crystal  symmetry  case  method  remark  surface formation energy [J m-2]  lab value
Sc16RuAl47  I4/mmm  (001) face  r2SCAN  -  1.52  -
SrAg4Cd  Cmmm  (110) face  r2SCAN  -  0.77  -
thallium antimony sulfide (TlSbS2)  R-3m  (0001) face  r²SCAN+rVV10  -  0.34  -
RuRhAl2  Fm-3m  (110) face, 6.3 Å film  HSE06  doubtful: it includes the strain energy of another functional's geometry  2.51  -
zinc silicate (Zn2SiO4)  I-42d  (001) face, top layer 2 O, then a half layer of Zn and Si  r2SCAN  -  1.37  -
ordered Rb0.5Li0.5Br  Cmcm  (001) face, top layer a half layer of RbLiBr, then Br  r²SCAN+rVV10  -  0.28  -
Li3Ni4Cu  Pmna  (001) surface  r2SCAN  -  1.18  -
LiSn2Te3  P-3m1  (01-11) surface  r²SCAN+rVV10  -  0.42  -
Ni9Sn  P4/mmm  (001) face  r2SCAN  -  1.75  -
BaMoO3(SeO3)  P21/c  (010) surface, ending in half a plane of O over O, Mo, half a plane of O and Se  r2SCAN  -  0.40  -
MnRu  Pm-3m  (210) face  r2SCAN  -  2.58  -
Bi5Nb3O16  P2  (112) face  r2SCAN  may be polar  0.88  -
Nb3Ga  P42/n  (120) face  PBEsol  -  2.29  -
Bi4GeSe7  P-3m1  (10-14) face  r²SCAN+rVV10  -  0.44  -
HfPd3  Pm-3m  (221) face  r2SCAN  -  1.94  -
Sc3MoO6  R-3  (11-23) surface, ending in half a plane of O over half a plane of Mo, half a plane of O and O  r²SCAN+U  -  1.46  -
α-BaHf(PO4)2  -  (11-2) face, top layer O, then O, O and PO  r2SCAN  -  0.72  -
barium carbonate (BaCO3)  P-62m  (10-11) face  r2SCAN  perhaps lowered by a distortion  0.28  -
Co4Pd  R-3m  (01-15) face  r²SCAN+rVV10  -  2.16  -
Ir2CoGe4  C2/m  (110) face, 9.8 Å film  HISS+SOC  doubtful: it includes the strain energy of another functional's geometry  1.67  -
Zr3Se  P42/n  (100) face, top layer Zr, then Se  r2SCAN  -  1.65  -
In  Fm-3m  (110) surface  r2SCAN  -  0.38  In (I4/mmm): mean surface energy 0.63 J/m² (generally measured just below melting point)
LaNiSb  P63/mmc  (10-11) face, no spin  r2SCAN  -  1.05  -
MoCr3  Cmcm  (201) face  r2SCAN  -  2.93  -